InAl₃Ag₄Sc₄ [Imm2] by r²SCAN+SOC → cell volume (24 atoms) 463.1 Å³
Mg₂BaP₂ [Pnma] by HSEsol → cell volume 474.2 Å³, number of formula units Z 4, volume per atom 23.71 Å³
HfNb3Se6 [R-3] by LAK → cell volume (hexagonal axes) 1534 Å³, number of formula units Z 6, volume per atom 25.56 Å³
HgZn2BeSe4 [I-42m] by r²SCAN+rVV10 → unit cell volume (16 atoms) 356.6 Å³
NbTiC [R-3m] by rev-vdW-DF2 → cell volume V (hexagonal axes) 246.2 Å³, number of atoms in the cell 18
AlNiCe [P-62m] by r2SCAN → unit cell volume (Z = 3) 164.4 Å³, volume per atom 18.27 Å³
AlB2-type YB₂ [P6/mmm] by PBE → cell volume (3 atoms) 36.26 Å³
LiNbO3-type FeInO3 [R3c] by r²SCAN+U → cell volume V (hexagonal axes) 340.2 Å³, number of atoms in the cell 30
Ca6SSe3Te2 [C2/m] by PBEsol → volume of the conventional unit cell (24 atoms) 643.6 Å³
TlNF [P21/c] by r²SCAN+rVV10 → unit cell volume 257.2 Å³, number of formula units Z 4, volume per atom 21.43 Å³
NbTaO₅ [P1] by PBEsol (remark: doubtful: the cell's symmetry or starting geometry may have kept it from a lower structure) → cell volume V 96.41 Å³, number of atoms in the cell 7, volume per atom 13.77 Å³
AlIr₅Zr₂B₂ [P4/mbm] by PBE → unit cell volume (Z = 2) 277.8 Å³